Ge3SeS2 (P2_1/m), point defect Se_Ge, 2e site at (0.34, 0.25, 0.83), most favorable growth conditions for the defect by r2SCAN+rVV10 with HSE06 band edges (remark: further charges may be stable) => energy of defect formation with the Fermi level at the gap centre 1.26 eV
MoSeS (P-3m1) by r2SCAN+rVV10 => pressure coefficient dω/dp of the highest optical phonon 4.2 cm-1/GPa, Gruneisen parameter of the highest phonon mode 0.32, minimum phonon Gruneisen parameter with a low-frequency cutoff of 50 cm-1 0.14, elastic bulk modulus 35 GPa
Rh2Mn2YLaP4 (C222) by DFT (r2SCAN) => min. optical phonon freq. at Γ (imag. as negative) 79.19 1/cm
Ca6La4Y2O15 (C2/m) by DFT (r2SCAN) => volume 15 A^3/atom